| crystal | symmetry | method | remark | result |
|---|---|---|---|---|
| SrCaF4 | R-3m | r²SCAN | - | net magnetic moment 0.00 μB per formula unit |
| K7Ca8Bi8CdCl48 | P-3 | r²SCAN | the magnetic order is undecided | net moment m per formula unit 1.00 Bohr magnetons |
| Ni5O8 | C2/m | r²SCAN+U | - | total magnetic moment per formula unit 0.00 μB |
| K2Cu5Te5 | Cmcm | r²SCAN+rVV10 | - | total magnetic moment 0.00 μB per formula unit |
| BaOsF6 | R-3 | r²SCAN-L | - | net moment m per formula unit 2.0 Bohr magnetons |
| AuRhS2 | P63/mmc | r²SCAN+rVV10 | - | magnetic moment 0.00 μB per formula unit |
| BaBeTe2 | I-42d | HSE06+D3 | - | magnetic moment 0.00 μB per formula unit |
| CuAu2V3O12 | C2/c | r²SCAN+U | - | total magnetic moment 0.00 μB per formula unit |